Computed values

InOs2Ta in Fm-3m by r2SCAN meta-GGA => unit cell volume (16 atoms) 258.6 Å³